Calculated properties

1. Sr2CaTe3 (Immm): r2SCAN+rVV10 and r2SCAN frequency of the strongest IR mode 128 1/cm, maximum IR mode intensity 290 km/mol, total infrared intensity 1167 km/mol, max. polar LO freq. 198 1/cm